Computed values

With r2SCAN, we obtain for C15 ZrIr2 a plasma frequency ωp of 4.95 eV, a root-mean-square Fermi velocity of 4.28 ×10⁵ m/s and a ρ·λ of 8.74 ×10⁻¹⁶ Ω m².

Calculations on LaPd2VO6 (P4_2/mcm) with r2SCAN yield a calculated energy band gap of 0.00 eV.

Calculations on antisite Sc on the Cu sublattice (Sc(Cu)) in 2H-copper scandium oxide (in the growth that favours it most) with r²SCAN with HSE06 band edges (remark: further charges may be stable) yield a defect formation energy at the valence band maximum (q = +2) of 1.56 eV, a defect formation energy at the valence band maximum (q = +1) of 3.59 eV, a defect formation energy at the valence band maximum (q = 0) of 6.08 eV, a defect formation energy at the valence band maximum (q = -1) of 8.82 eV, a defect formation energy at the valence band maximum (q = -2) of 11.64 eV and a defect formation energy at the valence band maximum (q = -3) of 14.74 eV.

With r2SCAN, we obtain for MgZr3Al (Cmcm) an average interband dielectric loss factor ε″ over the 800–2500 nm band of 40.